MgZn3Te4 [I-42m] was studied in r²SCAN+rVV10, where its mean onsite force constant of the magnesium atoms equals 88 N/m, its mean onsite force constant of the zinc atoms equals 84 N/m and its mean onsite force constant of the tellurium atoms equals 117 N/m.